{"formula": "BAs(001)–Nb3Ga2 interface", "xc": "r2SCAN with HSE06 band edges", "remark": "this method failed its lab check", "electron barrier height [eV]": 1.21, "hole barrier height [eV]": 0.55}
{"formula": "Ga2AsSb(110)–Sb interface", "xc": "r2SCAN with HSE06 band edges", "remark": "this method failed a lab check: a barrier's change between two contacts on one III–V crystal; this method failed a lab check: a barrier's change between two nitrides or other such compounds on Si or Ge", "electron barrier height [eV]": 0.18, "hole barrier height [eV]": 0.24}
{"formula": "tetragonal BaSrTi2O6(110) [perovskite (100)] with a fcc Au(100) overlayer", "xc": "r2SCAN+rVV10 with HSE06 band edges", "remark": "this method failed a lab check: a barrier's change between two metals on one substrate", "electron barrier height [eV]": 0.298, "hole barrier height [eV]": 3.01}
{"formula": "P213 CoSi(100) on P42/mnm SnO2(100)", "xc": "r2SCAN+rVV10 with HSE06 band edges", "remark": "this method failed a lab check: a barrier's change between two metals on one substrate", "electron barrier height [eV]": -0.210, "hole barrier height [eV]": 3.06}
{"formula": "C2/m NbAs2(10-1) on F-43m CdSe(100)", "xc": "r2SCAN+rVV10 with HSE06 band edges", "remark": "this method failed a lab check: a barrier's change between two metals on one substrate", "electron barrier height [eV]": 0.15, "hole barrier height [eV]": 1.24}
{"formula": "P6/mmm NbAu2(11-20) on P3121 Se(10-10)", "xc": "r2SCAN+rVV10 with HSE06 band edges", "remark": "this method failed a lab check: a barrier's change between two metals on one substrate", "electron barrier height [eV]": 1.19, "hole barrier height [eV]": 0.39}
{"formula": "Co(0001) coating on orthorhombic perovskite-structured LaInO3(001)", "xc": "r2SCAN+rVV10 with HSE06 band edges", "electron barrier height [eV]": 1.37}
{"formula": "orthorhombic Sn2S3(001) with a tetragonal Mo5Si3(110) overlayer", "xc": "r2SCAN+rVV10 with HSE06 band edges", "remark": "this method failed a lab check: a barrier's change between two metals on one substrate", "electron barrier height [eV]": 0.50, "hole barrier height [eV]": 0.72}
{"formula": "1L MoSe2 supported on TiC(100)", "xc": "r2SCAN+rVV10 with HSE06 band edges", "remark": "this method failed a lab check: a barrier's change between two contacts, against spectra", "electron barrier height [eV]": 0.746, "hole barrier height [eV]": 1.06}
{"formula": "Ir(111) on Sc2Si2O7(110) (thortveitite structure)", "xc": "r2SCAN+rVV10 with HSE06 band edges", "electron barrier height [eV]": 2.46}
{"formula": "α-Ga2O3(0001)–TiP interface", "xc": "r2SCAN with HSE06 band edges", "remark": "this method failed its lab check", "electron barrier height [eV]": 0.31, "hole barrier height [eV]": 4.31}
{"formula": "monolayer SnSe2 on TiSe2", "xc": "r2SCAN+rVV10 with HSE06 band edges", "remark": "this method failed a lab check: a barrier's change between two contacts, against spectra", "electron barrier height [eV]": 0.364, "hole barrier height [eV]": 1.071}